Q: What does r²SCAN give for NiAs-type AlAs?
A: The ε″ (interband, 3 eV) is 16 and the ε″ (interband, 5 eV) is 19.